Computed values

Task: estimate the HSEsol result for PbMg3TeSSe2 [Cm].
Answer: calculated E_g^dir 2.838 eV

Task: estimate the r2SCAN result for a (221) slab of Heusler AlCu2Sc.
Answer: vacuum work function 3.53 eV

Task: estimate the r2SCAN result for NaTCM (NaC4N3) [P-1].
Answer: volume per atom 15.5 Å3/atom

Task: estimate the r²SCAN shifted to the HSE06 gap result for lanthanum(III) molybdate (La2Mo3O12) [P-42_1m].
Answer: absorption threshold for vertical transitions at α = 1 μm⁻¹ 5.41 eV, calculated optical absorption onset relative to E_g 0.19 eV, absorption threshold for vertical transitions at α = 10 μm⁻¹ 5.69 eV, direct absorption coefficient at 589 nm 0.00 per μm and limiting efficiency of a 0.5-micrometre-thick solar cell based on the direct absorption spectrum 0.0 %